Calculated properties

r2SCAN+rVV10 predicts that the cesium lithium terbium chloride Cs2LiTbCl6 (space group Fm-3m) (remark: 4f moments left out) has a net moment m per formula unit of 0.00 μB.
optPBE-vdW predicts that MnAu2Ag6 (space group P-1) (remark: another spin order may be lower) has a net moment m per formula unit of 4.16 μB.
r2SCAN gives the magnesium manganese oxide MgMnO3 (space group R-3) a net moment m per formula unit of 0.00 μB.
r2SCAN predicts that the francium iron fluoride FrFeF6 (space group R-3m) (remark: other calculations of this phase find no net moment) has a net moment m per formula unit of 3.00 μB.
r2SCAN gives Hf5Zr5Ga6 (space group Amm2) (remark: the magnetic order is undecided) a net moment m per formula unit of 1.45 μB.
PBEsol+SOC predicts that intermetallic CoAl4 (space group R-3m) (remark: another spin order may be lower) has a net moment m per formula unit of 0.57 μB.
r2SCAN gives intermetallic Ti2CoPt (space group P2/m) a net moment m per formula unit of 0.26 μB.
r2SCAN gives intermetallic Li5Cu7 (space group C2/m) a net moment m per formula unit of 0.00 μB.
r2SCAN predicts that intermetallic MnPd2PtNi4 (space group P4/mmm) (remark: another spin order may be lower) has a net moment m per formula unit of 8.22 μB.
r2SCAN gives intermetallic MgPt2Sn3 (space group Pn-3m) a net moment m per formula unit of 0.00 μB.
r2SCAN predicts that the thulium zirconium nitride Tm4ZrN5 (space group I4/m) (remark: 4f moments left out) has a net moment m per formula unit of 0.00 μB.
RPBE predicts that the silver potassium vanadium fluoride Ag2KVF6 (space group Fm-3m) (remark: another spin order may be lower) has a net moment m per formula unit of 1.68 μB.
LDA gives Sb2CoAlO6 (space group Pmm2) (remark: another spin order may be lower) a net moment m per formula unit of 4.0 μB.
r2SCAN+U gives the manganese protactinium oxide Mn3PaO6 (space group P1) a net moment m per formula unit of 0.00 μB.
r2SCAN+rVV10 gives intermetallic Sr2NiPt (space group R3m) a net moment m per formula unit of 0.00 μB.
r2SCAN predicts that the cadmium tin telluride Cd2Sn5Te8 (space group R-3m) has a net moment m per formula unit of 0.00 μB.